Calculations on Pb on Bi's site in BiTa7O19 in P-6c2 (in the growth that favours it most) with r2SCAN with HSE06 band edges (remark: further charges may be stable) yield a midgap formation energy of 0.08 eV.
With r2SCAN with HSE06 band edges, we obtain for interstitial H (Hᵢ) in Na₂Ta₄O₁₁ in R-3c (in the growth environment that most promotes this defect) a midgap formation energy of 0.28 eV.